{"formula": "Zn4Se3S", "sg": "P-43m", "case": "neutral Zn vacancy, Zn-rich", "xc": "r²SCAN", "unrelaxed formation energy [eV]": 4.05}
{"formula": "Fr2GeTe3O12", "sg": "R-3m", "xc": "r²SCAN", "electrons per atom (filled shells, Ge 4s)": 0.6, "band centre from the valence band top (filled shells, Ge 4s) [eV]": -8.08, "electrons per atom (filled shells, Ge 4p)": 1.0, "band centre from the valence band top (filled shells, Ge 4p) [eV]": -5.03, "electrons per atom (filled shells, Te 5s)": 0.7, "band centre from the valence band top (filled shells, Te 5s) [eV]": -10.08}
{"formula": "Ca2MgTeO6", "sg": "C2/m, #12", "xc": "HSE", "calculated band gap [eV]": 5.0}
{"formula": "MoNi3Pt", "sg": "P-1, #2", "xc": "r²SCAN", "mean Bader basin volume (Mo) [Å³]": 12.9, "mean Bader basin volume (Ni) [Å³]": 10.9, "mean Bader basin volume (Pt) [Å³]": 16.7}